Within AFQMC on cohesion (with the RPA's size correction), CaCl2-type CaBr₂ [Pnnm, No. 58] is found to have an AFQMC cohesive energy of 3.91 eV/atom and a fraction of the cohesive energy due to electron correlation of 23 %. When it is measured, the cohesive energy is 257.3 kcal/mol.
Within AFQMC on cohesion (with the RPA's size correction), LiCaN [P4₂/mmc, No. 131] is found to have an AFQMC cohesive energy of 3.48 eV/atom and a fraction of the cohesive energy due to electron correlation of 49 %.